formula; symmetry; system; method; result
baria; #194; at 6 GPa; r2SCAN; minimum optical phonon frequency ω_min at the Γ point (imaginary modes negative) 59.85 cm⁻¹
Ba2TiOF6; Cc; electrons; HSE06 with spin–orbit coupling; "thermopower at 300 K for a doping level of 1e+18 cm⁻³ -758 μV/K; thermopower at 300 K for a doping level of 1e+19 cm⁻³ -560 μV/K; thermopower at 300 K for a doping level of 1e+20 cm⁻³ -361 μV/K; thermopower at 300 K for a doping level of 1e+21 cm⁻³ -160 μV/K"
Sc2TaGe2; #127; -; r2SCAN; net spin moment 0.00 μB per atom
γ-selenious anhydride; -; (0 1 0) surface plane, outermost layer O, subsurface SeO (out of SeO3), 2 O (out of SeO3), Se, O, Se, 2 O and SeO, from the bulk band edges; r2SCAN+rVV10; valence band maximum below the vacuum level 8.69 eV
Fdd2 Au2O3(010) on P21/m In6S7(101); -; -; r2SCAN+rVV10 with HSE06 band edges; "valence band offset Ev(film) − Ev(substrate) -1.70 eV; conduction band offset Ec(film) − Ec(substrate) 0.10 eV"
PtPd8Sn2; -; (001) thin film, thickness: approx. 12 Å, indexing: ordered cell; HSE06; theoretical Eg 0.00 eV
KCmS4; #125; -; r2SCAN; heat of formation -1.38 eV per atom
zinc gallium sulfide; #111; Eu substituting for Zn; r2SCAN with HSE06 band edges; "(+1/0) donor level above the valence band 1.06 eV; donor ionization energy (+1/0) 2.12 eV"